CaPdCd2 in Cmcm | DFT-r2SCAN | shear modulus: 21 GPa | modulus of elasticity in tension: 57 GPa
Ti3Sn in Cmcm, no spin | DFT-r2SCAN | shear modulus: 61 GPa | modulus of elasticity in tension: 157 GPa